Computed values

Formula  Symmetry  Method  Result
Cd4S3Te  Cm  Stillinger-Weber (force field)  unit cell volume 430.9 Å³; number of formula units Z 2
Sr6Sb2AsS  P2_1/c  r²SCAN+rVV10  conventional cell volume 714.6 Å³; number of formula units Z 2; volume per atom 35.73 Å³
Al3InN3As  Cm  PET-OMat-S (machine-learned potential)  volume of the conventional unit cell 271.2 Å³; number of formula units Z 2; volume per atom 16.95 Å³
Y2Cu2Cd  Cmmm  DFT (r2SCAN)  cell volume V 212.4 Å³; number of formula units Z 2
Hf3O (hafnium oxide)  R-3c  SevenNet-0 (machine-learned potential)  conventional cell volume (hexagonal axes, 24 atoms) 413.6 Å³
NaHg2AlS4 (sodium mercury aluminum sulfide)  I-42m  hybrid DFT (HSE06)  unit cell volume 389.1 Å³; number of formula units Z 2; volume per atom 24.32 Å³
Al4GaInN3P3  Cm  SevenNet-l3i5 (machine-learned potential)  unit cell volume (24 atoms) 381.3 Å³
Zn6GaHfSnO4N5  Cc  hybrid DFT (HSE06)  volume of the conventional unit cell (Z = 4) 917.3 Å³
Ge3Sb4O12  I-43d  DFT (r2SCAN)  volume of the conventional unit cell (Z = 4) 1174 Å³; volume per atom 15.45 Å³
InGaSe2 (indium gallium selenide)  P3m1  PBEsol+D3(BJ)  unit-cell volume 200.4 Å³; number of atoms in the cell 8
Zr3Pd4As4 (zirconium palladium arsenide)  I-42m  hybrid DFT (HSE06)  volume of the unit cell 441.2 Å³; number of atoms in the cell 22
GaIn4As5 (gallium indium arsenide)  Imm2  DFT-PBEsol  unit cell volume (20 atoms) 540.3 Å³; volume per atom 27.01 Å³
BaMgMoWO8  I-4  DFT-PBEsol  conventional cell volume (Z = 2) 329.1 Å³
ferruccite (sodium tetrafluoroborate)  Cmcm  hybrid DFT (HSE06)  conventional cell volume 295.7 Å³; number of atoms in the cell 24
Pd3CuAu4 intermetallic  Cmmm  EAM (force field)  unit-cell volume (Z = 2) 248.0 Å³; volume per atom 15.50 Å³
CaMnO4B  Pnma  r²SCAN+U  volume of the conventional unit cell 305.8 Å³; number of atoms in the cell 28
BiSbS2  P3m1  PBE+D3(BJ)  volume of the conventional unit cell 308.1 Å³; number of formula units Z 3
KNaS2 (potassium sodium sulfide)  P6_3/mmc  r²SCAN+rVV10  unit cell volume 208.8 Å³; number of formula units Z 2
strontium fluoroberyllate (SrBeF4)  I4_1/a  DFT-PBE  conventional cell volume 306.7 Å³; number of atoms in the cell 24; volume per atom 12.78 Å³
Nb6FeSn2  P-62m  DFT (r2SCAN)  unit-cell volume (9 atoms) 163.7 Å³
NbN  I41md  SevenNet-0 (machine-learned potential)  cell volume (Z = 4) 88.61 Å³; volume per atom 11.08 Å³
B2NP  P-4m2  DFT-PBEsol  volume of the unit cell 34.44 Å³; number of atoms in the cell 4; volume per atom 8.610 Å³
Hf8ZnCd3Ca4O24  Pm  DFT (r2SCAN)  volume of the unit cell 501.2 Å³; number of atoms in the cell 40
ZnMg2S2Se  I4mm  DFT-PBEsol  unit cell volume 213.9 Å³; number of formula units Z 2; volume per atom 17.83 Å³